Calculated properties

[r2SCAN+rVV10] lead tin telluride PbSnTe2 in #166: volume of the unit cell (hexagonal axes, Z = 3) = 397.6 Å³
[WC] ordered SrSe0.25Te0.75 in #65: volume of the unit cell (16 atoms) = 553.1 Å³
[hybrid DFT (HSE06)] francium gold bromide Fr5AuBr4 in #139: volume of the unit cell = 1057 Å³, number of atoms in the cell = 20
[r2SCAN+SOC] NiAs-type magnesium telluride: volume of the unit cell = 105.3 Å³, number of atoms in the cell = 4
[SevenNet-0 (machine-learned potential)] NbCr2CN2 in P3m1: volume of the unit cell (6 atoms) = 57.82 Å³, volume per atom = 9.636 Å³
[MACE-MPA-0 (machine-learned potential)] Ti2Ni2Sn intermetallic in #136: volume of the unit cell (20 atoms) = 297.3 Å³
[DFT (r2SCAN)] lanthanum platinum tin antimonide LaPt2SnSb in #129: volume of the unit cell = 227.0 Å³, number of atoms in the cell = 10, volume per atom = 22.70 Å³
[GFN1-xTB (tight binding)] aluminum gallium arsenide AlGa2As3 in #156: volume of the unit cell (6 atoms) = 139.3 Å³
[PET-MAD-S 1.6 (machine-learned potential)] NaLiSb2F12 in #166: volume of the unit cell (hexagonal axes, 48 atoms) = 784.4 Å³
[MACE-MPA-0 (machine-learned potential)] calcium hafnium titanium antimonide Ca2HfTiSb4 in #10: volume of the unit cell (8 atoms) = 218.6 Å³
[mBEEF] HfTaAg in P4/nmm: volume of the unit cell = 109.8 Å³, number of atoms in the cell = 6
[DFT (r2SCAN)] Hf5Fe2Cu in Cm: volume of the unit cell = 1425 Å³, number of formula units Z = 10, volume per atom = 17.81 Å³